With DFT (r2SCAN), we obtain for SrAlGe3 (space group I4mm) a mean Bader atomic volume of strontium of 19.5 Å^3, a mean Bader atomic volume of aluminum of 10.9 Å^3 and a mean Bader atomic volume of germanium of 26.8 Å^3.
Calculations on a LaCuIn3(100) slab (space group I4mm, #107) (t_film = 6.8 Å) with DFT (PBEsol) yield a work function φ of 3.90 eV.
With r2SCAN+U, we obtain for a Sr6BiFe(BO3)6(02-21) slab (space group R-3, #148) (remark: may be polar) a surface energy σ of 0.92 J m⁻².
With HSE12s, we obtain for MoNi7 (space group P-6m2, #187) (+0.5% biaxial strain parallel to (0001)) an electronic density of states near the Fermi level (within about 0.2 eV) of 0.592 states/eV per atom, a strain energy of 0.717 meV per atom and an average in-plane normal stress (+ tensile, − compressive) of 2.035 GPa.